Calculated properties

Task: estimate the HSE06 hybrid DFT result for ordered Cu₂ZnSiSe₀.₅S₃.₅ (Pm).
Answer: highest Γ-point phonon frequency of the simulation cell 521.9 cm-1 and formation energy referenced to the Pmn21 phases of Cu₂ZnSiS₄ and Cu₂ZnSiSe₄ 5.142 meV atom⁻¹

Q: What does MACE-MPA-0 (machine-learned potential) give for Ta3HfO8 (P2/c)?
A: The highest Γ-point phonon frequency of the simulation cell is 606.7 cm-1 and the relative energy E_rel (reference: I4/mmm ordering) is -1.862 meV atom⁻¹.

Q: What does MACE-MPA-0+D3(BJ) (machine-learned potential) give for Y2SeSCl2 (Pmm2)?
A: The highest Γ-point phonon frequency of the simulation cell is 275.4 cm-1 and the formation energy referenced to the Pmmn phases of YSCl and YSeCl is 10.87 meV atom⁻¹.

Task: estimate the r2SCAN+D3(BJ) result for ilmenite MgSnO₃.
Answer: highest Γ-point phonon frequency of the simulation cell 648.1 cm-1

Task: estimate the r2SCAN+D3(BJ) result for ordered Mg₀.₅Cd₀.₅At₂ (I4₁/a).
Answer: highest Γ-point phonon frequency of the simulation cell 272.0 cm-1 and formation energy referenced to the P42/nmc phases of MgAt₂ and CdAt₂ 0.413 meV atom⁻¹

Task: estimate the SevenNet-0 (machine-learned potential) result for AcCuF₆ (C2/m) (under an applied pressure of 2.5 GPa).
Answer: highest Γ-point phonon frequency of the simulation cell 531.5 cm-1

Task: estimate the GGA-PBEsol result for InAlBP₃ (Cm).
Answer: highest Γ-point phonon frequency of the simulation cell 694.0 cm-1

Task: estimate the r2SCAN meta-GGA result for TlO₃Br (R3m).
Answer: highest Γ-point phonon frequency of the simulation cell 801.6 cm-1

Q: What does MACE-MPA-0 (machine-learned potential) give for FeGe (Pm3̄m)?
A: The highest Γ-point phonon frequency of the simulation cell is 269.9 cm-1.

Task: estimate the r2SCAN meta-GGA result for Na₂AgTlBr₆ (R3).
Answer: highest Γ-point phonon frequency of the simulation cell 158.4 cm-1

Q: What does HSE06 hybrid DFT give for ordered Zn₀.₂₅Cd₀.₇₅Sb₂ (P1)?
A: The highest Γ-point phonon frequency of the simulation cell is 191.6 cm-1 and the formation energy referenced to the Pna21 phases of ZnSb₂ and CdSb₂ is 4.898 meV atom⁻¹.

Task: estimate the PET-OMat-S+D3(BJ) (machine-learned potential) result for ordered In₀.₅Ga₀.₅TeI (P1).
Answer: highest Γ-point phonon frequency of the simulation cell 229.6 cm-1 and formation energy referenced to the C2/m phases of InTeI and GaTeI 8.822 meV atom⁻¹

Task: estimate the r2SCAN+D4 result for Zn5TeS2Se2 (P1).
Answer: highest Γ-point phonon frequency of the simulation cell 311.0 cm-1

Q: What does AM05 give for Ba2TiSnO6 (Fm-3m)?
A: The highest Γ-point phonon frequency of the simulation cell is 750.4 cm-1.

Task: estimate the GGA-PBEsol result for KLi2AsS4 (I-42m).
Answer: highest Γ-point phonon frequency of the simulation cell 406.1 cm-1, Hill-averaged shear modulus GH 15.98 GPa, Hill Young's modulus EH 40.58 GPa, elastic stiffness coefficient c11 58.04 GPa, elastic stiffness coefficient c12 26.55 GPa and elastic stiffness coefficient c13 18.79 GPa

Q: What does r2SCAN+D3(BJ) give for Na₂H₆PtO₆ (P3̄)?
A: The highest Γ-point phonon frequency of the simulation cell is 3554 cm-1.

Task: estimate the r2SCAN meta-GGA result for ordered Cs₀.₅Rb₀.₂₅K₀.₂₅H (Cmmm).
Answer: highest Γ-point phonon frequency of the simulation cell 790.0 cm-1 and formation energy referenced to the Cmmm phases of Rb₃KH₄ and Cs₃KH₄ 13.90 meV atom⁻¹

Task: estimate the r2SCAN meta-GGA result for K₂CaI₂Br₂ (Cm).
Answer: highest Γ-point phonon frequency of the simulation cell 193.9 cm-1 and formation energy referenced to the C2/m phases of K₂CaBr₄ and K₂CaI₄ 6.214 meV atom⁻¹

Q: What does r2SCAN meta-GGA give for Mg2SnO4 (Pbam)?
A: The highest Γ-point phonon frequency of the simulation cell is 704.0 cm-1.

Task: estimate the PET-OMat-S (machine-learned potential) result for B₆Si (R3̄m).
Answer: highest Γ-point phonon frequency of the simulation cell 975.9 cm-1